## Ag2CeRu (space group No. 129)
PBE results
cell volume V (Z = 2): 157.8 Å³
volume per atom: 19.73 Å³

## ordered ZnS0.5Se0.5 (space group No. 166)
vdW-DF results
unit cell volume (hexagonal axes): 227.7 Å³
number of atoms in the cell: 12

## AuNi (space group No. 123)
EAM (force field) results
remark: doubtful: it relaxed to a cell whose proportions differ from the given one's by over 8%
unit cell volume: 28.05 Å³
number of atoms in the cell: 2
volume per atom: 14.03 Å³

## C3Si5 (space group No. 35)
r2SCAN results
volume of the conventional unit cell (16 atoms): 196.5 Å³